Computed values

| formula | symmetry | theory | V/N [Å³ per atom] |
|---|---|---|---|
| monoclinic SrPdO₃ (strontium palladium oxide) | C2/m | MACE-MPA-0 (machine-learned potential) | 14.1 |